Calculated properties

## MnFe2SiGe [P2/m, monoclinic]
PET-OMat-S (machine-learned potential) results
unit cell volume (20 atoms): 255.3 Å³

## Sr2AlTaO6 [R-3]
vdW-DF3-opt2 results
unit cell volume (hexagonal axes): 356.5 Å³
number of atoms in the cell: 30

## AgHg2GaSe3S [Cm]
r2SCAN results
cell volume (16 atoms): 420.5 Å³

## Ca2SnO4 [Pbam, orthorhombic]
PBEsol+D3 results
cell volume V (14 atoms): 180.7 Å³

## CoNiCu2 [R-3m, rhombohedral]
EAM (force field) results
volume of the conventional unit cell (hexagonal axes): 136.5 Å³
number of formula units Z: 3

## Na2GeSSe2 [Cmc2_1, orthorhombic]
PBEsol results
conventional cell volume (24 atoms): 655.0 Å³

## AuCrSnTe5 [P2_1/m, monoclinic]
r²SCAN+rVV10 results
conventional cell volume (16 atoms): 474.9 Å³
volume per atom: 29.68 Å³

## Ba2Pd8As [Amm2, orthorhombic]
r2SCAN results
unit cell volume: 438.5 Å³
number of atoms in the cell: 22